cubic perovskite RbPbCl3 (Pm-3m), electrons
functional: r2SCAN with spin–orbit coupling
Seebeck coefficient at 300 K (doping 1e+18 per cm³): -281 μV/K
Seebeck coefficient at 300 K (doping 1e+19 per cm³): -114 μV/K
Seebeck coefficient at 300 K (doping 1e+20 per cm³): -36 μV/K